DFT results

a learned potential, harmonic, on a structure that the potential relaxed and DFT didn't run on BNSO3F4 (#2) finished: first phononic band gap edge ratio from a machine-learned interatomic potential (upper/lower, 1 when there is no gap) = 1.27, zero-point energy from a machine-learned potential = 85.2 meV/atom, vibrational entropy at 298 K by a learned potential = 277 J/(mol K)
a learned potential, harmonic, on a structure that the potential relaxed and DFT didn't run on Al22CuFe11 (#123) finished: first phononic band gap edge ratio from a machine-learned interatomic potential (upper/lower, 1 when there is no gap) = 1, zero-point energy from a machine-learned potential = 52.2 meV/atom, vibrational entropy at 298 K by a learned potential = 714 J/(mol K)
a learned potential, harmonic, on a structure that the potential relaxed and DFT didn't run on Hf2C (#164) finished: first phononic band gap edge ratio from a machine-learned interatomic potential (upper/lower, 1 when there is no gap) = 1.04, zero-point energy from a machine-learned potential = 52.0 meV/atom, vibrational entropy at 298 K by a learned potential = 80.7 J/(mol K)
PET-MAD, harmonic, on a structure that the potential relaxed and DFT didn't run on TiGaAsO6 (#14) finished: first phononic band gap edge ratio from a machine-learned interatomic potential (upper/lower, 1 when there is no gap) = 1, zero-point energy from a machine-learned potential = 77.3 meV/atom, vibrational entropy at 298 K by a learned potential = 137.7 J/(mol K)
PET-MAD, harmonic, on a structure that the potential relaxed and DFT didn't run on AlTi3P4 (#156) finished: first phononic band gap edge ratio from a machine-learned interatomic potential (upper/lower, 1 when there is no gap) = 1, zero-point energy from a machine-learned potential = 51.8 meV/atom, vibrational entropy at 298 K by a learned potential = 176.8 J/(mol K)
PET-MAD, harmonic, on a structure that the potential relaxed and DFT didn't run on Ga4BaC5 (#11) finished: first phononic band gap edge ratio from a machine-learned interatomic potential (upper/lower, 1 when there is no gap) = 1, zero-point energy from a machine-learned potential = 93.7 meV/atom, vibrational entropy at 298 K by a learned potential = 241 J/(mol K)
a learned potential, harmonic, on a structure that the potential relaxed and DFT didn't run on Ru3ZrB (#221) finished: first phononic band gap edge ratio from a machine-learned interatomic potential (upper/lower, 1 when there is no gap) = 2.15, zero-point energy from a machine-learned potential = 51.6 meV/atom, vibrational entropy at 298 K by a learned potential = 128.5 J/(mol K)
PET-OMat, harmonic, on a structure that the potential relaxed and DFT didn't run on Al4Mo3B2 (#13) finished: first phononic band gap edge ratio from a machine-learned interatomic potential (upper/lower, 1 when there is no gap) = 1, zero-point energy from a machine-learned potential = 58.5 meV/atom, vibrational entropy at 298 K by a learned potential = 180.9 J/(mol K)